First-principles data

With HSE06, we obtain for a vanadium-on-magnesium substitution in orthorhombic BiMg2O2(PO4) (#62) (site 4c at 0.41 0.25 0.8) a (2+/3+) level relative to the valence band maximum of 0.96 eV, a (2+/3+) level's depth below the conduction band minimum of 4.12 eV, a (+/2+) level relative to the valence band maximum of 1.76 eV, a (+/2+) level's depth below the conduction band minimum of 3.32 eV, a (0/+) level relative to the valence band maximum of 3.28 eV and a donor ionization energy (0/+) of 1.80 eV.

With r2SCAN+rVV10, we obtain for monoclinic (NH4)3P3O6N3H3·H2O (#4) a m_e* of 0.53 m_0.